crystal	space group	theory	elastic constant C44 [GPa]	Poisson's ratio (Hill average)	longitudinal speed of sound in a polycrystal [km/s]	transverse speed of sound in a polycrystal [km/s]	elastic Debye temperature [K]
BaHfN2	P4/nmm	PET-OMAD-S (machine-learned potential)	22.76	0.397	4.152	1.718	222.8